Computed values

Experimentally, GeO2 (quartz type, P3121) has a formation enthalpy of -131.7 kcal/mol, or -1.904 eV/atom. With r2SCAN, we obtain for GeO2 (#119) an energy of formation of -1.73 eV/atom.

With r2SCAN, we obtain for FeTeS (#31) (temperature: 300 K) a lattice thermal conductivity (a) of 18 W/(m K), a lattice thermal conductivity (b) of 13 W/(m K) and a lattice thermal conductivity (c) of 14 W/(m K).

Calculations on LaCo2AsN (#63) with optPBE-vdW yield a net moment of 0.28 μB/atom.

Calculations on HfZrTi2Ta4Ge4 (#38) with PBEsol yield an energy of formation of -0.58 eV/atom.

With r2SCAN, we obtain for Nb4RhPt3 (#123) a states at the Fermi level per eV per atom of its element (Nb 4d) of 0.89, a states at the Fermi level per eV per atom of its element (Rh 4d) of 0.32 and a states at the Fermi level per eV per atom of its element (Pt 5d) of 0.27.

Calculations on a freestanding sheet of ScSe2 (#2) (1 monolayer) with r2SCAN yield a surface ionization energy of 6.36 eV.

With r2SCAN, we obtain for Pb3(SeO3)2I2 (#15) a static permittivity of 24.1.

With SOGGA, we obtain for Ti2Pd3 (#12) a density of states within about 0.2 eV of the Fermi level of 1.010 states/eV per atom.

With r²SCAN+rVV10 with HSE06 band edges, we obtain for tetragonal AlInP2 (112) [zincblende (110)] on top of trigonal SnSe2 (0001) a valence offset (film less substrate) of 0.06 eV and a conduction offset (film less substrate) of 0.98 eV.

Calculations on gold on the cobalt site (Au_Co) in Ni2In-type MnCoGe (site fraction 1/12) with r²SCAN+rVV10 yield a density of states within about 0.4 eV of the Fermi level of 0.450 states/eV per atom, a spin polarisation near the Fermi level of -14.07 % and a largest spin moment on one atom of 3.728 μB.

With SCAN, we obtain for a freestanding sheet of InRhF6 (#12) (3 ML) a surface electron affinity of 5.46 eV.

Calculations on AgIO4 (I41/a) with r²SCAN with spin–orbit coupling (remark: The undoped crystal's own electrons and holes change the coefficient by 10 μV/K or more up to 10¹⁸ per cm³ at 300 K, up to 10²⁰ at 600 K and up to 10²¹ at 900 K, and the second set's often at heavier doping and lower temperature too. Those values, of which some even have their sign reversed, hang on the gap, and on giving electrons and holes the same relaxation time. r2SCAN usually makes a gap too narrow. HSE06 gives these bands a gap of 1.62 eV; The holes are so heavy that they may hop rather than move in bands, which the calculation assumes) yield a undoped Seebeck coefficient (300 K) of -552 μV/K, a undoped Seebeck coefficient (600 K) of -295 μV/K and a undoped Seebeck coefficient (900 K) of -215 μV/K.

With r2SCAN, we obtain for Tb8CoGa3 (#186) an electrons per atom (filled shells, Tb 5d) of 2.1, a band centre from the valence band top (filled shells, Tb 5d) of -1.64 eV, an electrons per atom (filled shells, Co 3d) of 7.8, a band centre from the valence band top (filled shells, Co 3d) of -1.77 eV, an electrons per atom (filled shells, Ga 4s) of 1.2 and a band centre from the valence band top (filled shells, Ga 4s) of -6.36 eV.

With r2SCAN, we obtain for LaY2Cu2Ga2 (#166) an interband ε2 (3 eV) of 11 and an interband ε2 (5 eV) of 7.6.

Calculations on interstitial hydrogen (H_i) in BaTe2F10 (#15) with DD-RSH-CAM (remark: further charges may be stable) yield a transition level above valence band (+1/-1) of 5.72 eV and a transition level below conduction band (+1/-1) of 3.36 eV.

With r²SCAN+rVV10, we obtain for Ca3Al2Te6 (R3) a calculated band gap of 1.17 eV.

With PBEsol+DMFT, we obtain for Mn2Ir4GaAl (#123) a largest lasting moment of a d shell in the paramagnet of 3.723 μB and a largest instantaneous moment of a d shell of 3.863 μB.

Calculations on Pd6CuAs (#139) with r2SCAN yield an interband ε2 (3 eV) of 12 and an interband ε2 (5 eV) of 6.2.

Calculations on ErAu (#63) with r2SCAN yield an interband ε2 (0.5 eV) of 65, an interband ε2 (0.75 eV) of 51, an interband ε2 (1 eV) of 41, an interband ε2 (1.25 eV) of 36, an interband ε2 (1.5 eV) of 24 and an interband ε2 (2 eV) of 14.

With r²SCAN+rVV10 with HSE06 band edges, we obtain for trirutile ZnSb2O6 (101) on top of cubic BeS (110) a valence offset (film less substrate) of -1.95 eV and a conduction offset (film less substrate) of -3.22 eV.

Calculations on a phosphorus antisite on the aluminum site (P_Al) in ordered AlAs0.5P0.5 (#115) with HSE06 yield a transition level above valence band (+2/+1) of 1.05 eV, a transition level below conduction band (+2/+1) of 0.87 eV, a transition level above valence band (+1/0) of 1.42 eV and a transition level below conduction band (+1/0) of 0.50 eV.

Calculations on amorphous Ge30Te40Se30 with r²SCAN with HSE06's shift (remark: a learned potential made the glass) yield a refractive index at 1550 nm of 3.467.

Calculations on a neutral platinum-site vacancy (V_Pt) in MnP-type PtGe (#62) (Pt-rich) with r2SCAN yield a defect formation energy of 1.18 eV.

Calculations on the (100) surface of Cu2GeSSe2 (Imm2) (11.7 Å film) with r2SCAN (remark: doubtful: it includes the strain energy of another functional's geometry) yield a surface energy of 0.36 J/m2.

Calculations on K3AmF7 (#8) with r2SCAN yield an energy of formation of -3.31 eV/atom.

With r²SCAN+rVV10, we obtain for C14H11Br2N (P21) an electron density of states mass of 12 m_e, an effective density of conduction states at 300 K of 1e+21 per cm³, a distance to the next conduction band of 0.00 eV, a hole mass of 7.9 m_e, a hole density of states mass of 7.4 m_e and an effective density of valence states at 300 K of 5e+20 per cm³.

With PET-OMAD-S (machine-learned potential), we obtain for Ti3NbC2N2 (#99) an energy of formation of -1.38 eV/atom.

Calculations on conduction electrons in Mg3CrN4 (#31) with HSE06 with spin–orbit coupling yield a Seebeck coefficient at 600 K (doping 1e+18 per cm³) of -792 μV/K, a Seebeck coefficient at 600 K (doping 1e+19 per cm³) of -594 μV/K, a Seebeck coefficient at 600 K (doping 1e+20 per cm³) of -396 μV/K and a Seebeck coefficient at 600 K (doping 1e+21 per cm³) of -200 μV/K.

Calculations on K2SiN2 (#72) with r2SCAN yield a field gradient Vzz (N) of 1.89 ×10²¹ V/m², a field gradient's asymmetry (N) of 0.44, a quadrupole coupling size (N) of 0.933 MHz and a highest NQR line (N) of 0.803 MHz.

Calculations on Li6CrBr8 (#139) with r²SCAN with spin–orbit coupling yield an orbital moments (spins along c, Cr) of -0.006 μB.

With r²SCAN+rVV10, we obtain for C28H30N4O2S2 (P-1) a mean Bader charge (C) of 0.18 e, a mean Bader charge (H) of 0.09 e, a mean Bader charge (O) of -1.28 e, a mean Bader charge (N) of -1.30 e and a mean Bader charge (S) of 0.07 e.

Calculations on orthorhombic Ga2Se3 with r²SCAN and r²SCAN+rVV10 (remark: signs depend on the cell's orientation) yield an ions' part of the Pockels coefficient (r51) of 1.37 pm/V, an ions' part of the Pockels coefficient (r13) of 0.40 pm/V, an ions' part of the Pockels coefficient (r42) of -0.03 pm/V, an ions' part of the Pockels coefficient (r23) of 0.03 pm/V and an ions' part of the Pockels coefficient (r33) of 0.02 pm/V.